crystal  symmetry  case  theory  result
Al₄PtRu₃  R3̄m  -  r2SCAN  density of electronic states at ε_F 0.27 per eV per atom
GeSbSe₃  R3̄  -  HISS+SOC  calculated band gap 0.40 eV
In₃O₇W  P1  -  r²SCAN+U  energy offset ΔE to the next same-spin valence band 0.01 eV
HgS₂Se₂Zn₃  Pmm2  -  LDA  hole conductivity effective mass (directional harmonic mean) 0.190 m₀; shear modulus (VRH average) 27.18 GPa; modulus of elasticity (Hill average) 72.61 GPa; VRH Poisson's ratio 0.336; aggregate compressional wave velocity V_P 4.302 km/s
Al₄Pd₂Sc₃  C2/m  -  r2SCAN  E_f -0.73 eV/atom
Cu₃Ti  Pmmn  (100) face, Cu3Ti termination above Cu3Ti  r2SCAN  γ_surf 1.94 J m-2
Zn0.375Cd0.625Se/Zn0.5625Cd0.4375Te on GaSb(001)  -  -  HSE06+SOC  conduction band offset ΔE_c (positive if lower in Zn₀.₃₇₅Cd₀.₆₂₅Se) 0.866 eV; valence band offset ΔE_v (positive if lower in Zn₀.₅₆₂₅Cd₀.₄₃₇₅Te) -0.771 eV; calculated band gap of Zn₀.₃₇₅Cd₀.₆₂₅Se 1.49 eV; calculated band gap of Zn₀.₅₆₂₅Cd₀.₄₃₇₅Te 1.58 eV
YMgRh4Al2  P4/mmm  -  r2SCAN  bulk resistivity times mean free path along the axis where the product is largest 22.8 ×10⁻¹⁶ Ω m²